| formula | space group | method | result |
|---|---|---|---|
| monoclinic La6MgCo2 | C2/m, No. 12 | r2SCAN | resistivity × MFP, worst axis 34.5 ×10⁻¹⁶ Ω m² |
| monoclinic La4Ni2In5 | P2/m, No. 10 | r2SCAN | resistivity × MFP, worst axis 26.4 ×10⁻¹⁶ Ω m² |
| tetragonal ZrCrSi | I4/mmm, No. 139 | r2SCAN | resistivity × MFP, worst axis 35.9 ×10⁻¹⁶ Ω m² |
| FeGe | Pnma | r2SCAN | resistivity × MFP, worst axis 24.0 ×10⁻¹⁶ Ω m²; transport spin polarization P_t 82 % |
| tetragonal SrPd2Si2 | I4/mmm, No. 139 | r2SCAN | resistivity × MFP, worst axis 11.9 ×10⁻¹⁶ Ω m² |
| Ti3Mn2Al3 | Immm | r2SCAN | resistivity × MFP, worst axis 55.9 ×10⁻¹⁶ Ω m²; transport spin polarization P_t 18 % |
| CaYMg2Au4 | R-3m | r2SCAN | resistivity × MFP, worst axis 11.3 ×10⁻¹⁶ Ω m² |
| trigonal Pd2Zn | P-3m1, No. 164 | r2SCAN | resistivity × MFP, worst axis 18.6 ×10⁻¹⁶ Ω m² |
| rhombohedral YMg2AgAu4 | R-3m, No. 166 | r2SCAN | resistivity × MFP, worst axis 18.6 ×10⁻¹⁶ Ω m² |
| tetragonal NiAuAl4 | P4/mmm, No. 123 | r2SCAN | resistivity × MFP, worst axis 11.9 ×10⁻¹⁶ Ω m² |
| hexagonal PrCuPb | P63/mmc, No. 194 | r2SCAN | resistivity × MFP, worst axis 64.8 ×10⁻¹⁶ Ω m² |
| tetragonal NdCrAsO | P4/nmm, No. 129 | r2SCAN | resistivity × MFP, worst axis 381 ×10⁻¹⁶ Ω m² |
| orthorhombic MoRhP | Pnma, No. 62 | r2SCAN | resistivity × MFP, worst axis 44.5 ×10⁻¹⁶ Ω m² |
| orthorhombic Sc6Ga5Al | Immm, No. 71 | r2SCAN | resistivity × MFP, worst axis 22.9 ×10⁻¹⁶ Ω m² |
| V12AlAs3 | Pmmm | r2SCAN | resistivity × MFP, worst axis 14.8 ×10⁻¹⁶ Ω m² |
| orthorhombic SrAu4Si2 | Cmmm, No. 65 | r2SCAN | resistivity × MFP, worst axis 13.4 ×10⁻¹⁶ Ω m² |
| trigonal Sr3Mg2Au4Ga2 | P-3m1, No. 164 | r2SCAN | resistivity × MFP, worst axis 22.5 ×10⁻¹⁶ Ω m² |
| orthorhombic Ba3Ag | Immm, No. 71 | r2SCAN | resistivity × MFP, worst axis 63.7 ×10⁻¹⁶ Ω m²; transport spin polarization P_t 26 % |
| tetragonal SrEuTl2 | P4/mmm, No. 123 | r2SCAN | resistivity × MFP, worst axis 23.4 ×10⁻¹⁶ Ω m² |
| triclinic Ag3Al7 | P-1, No. 2 | r2SCAN | resistivity × MFP, worst axis 11.3 ×10⁻¹⁶ Ω m² |
| hexagonal Y3Mg3Cu2Au | P-62m, No. 189 | r2SCAN | resistivity × MFP, worst axis 25.1 ×10⁻¹⁶ Ω m² |
| rhombohedral Ta7Ir6 | R-3m, No. 166 | r2SCAN | resistivity × MFP, worst axis 22.6 ×10⁻¹⁶ Ω m² |
| tetragonal ZnSn4 | I4/mmm, No. 139 | r2SCAN | resistivity × MFP, worst axis 9.16 ×10⁻¹⁶ Ω m² |
| monoclinic Cu3Au8 | C2/m, No. 12 | r2SCAN | resistivity × MFP, worst axis 11.4 ×10⁻¹⁶ Ω m² |
| orthorhombic Nb2PdPt | Cmmm, No. 65 | r2SCAN | resistivity × MFP, worst axis 8.08 ×10⁻¹⁶ Ω m² |
| CoRu3 | P63/mmc | r2SCAN | resistivity × MFP, worst axis 8.89 ×10⁻¹⁶ Ω m² |
| rhombohedral Sc4IrZn2Al | R-3m, No. 166 | r2SCAN | resistivity × MFP, worst axis 21.2 ×10⁻¹⁶ Ω m² |
| tetragonal La2Pd3AuGe4 | P-4m2, No. 115 | r2SCAN | resistivity × MFP, worst axis 21.5 ×10⁻¹⁶ Ω m² |
| orthorhombic La2Pd8P | Amm2, No. 38 | r2SCAN | resistivity × MFP, worst axis 41.8 ×10⁻¹⁶ Ω m² |
| triclinic Co13Ir2 | P-1, No. 2 | r2SCAN | resistivity × MFP, worst axis 9.33 ×10⁻¹⁶ Ω m²; transport spin polarization P_t 25 % |
| tetragonal Rh2IrPt | P4/mmm, No. 123 | r2SCAN | resistivity × MFP, worst axis 6.59 ×10⁻¹⁶ Ω m² |
| tetragonal La5Au | P4/mmm, No. 123 | r2SCAN | resistivity × MFP, worst axis 45.9 ×10⁻¹⁶ Ω m² |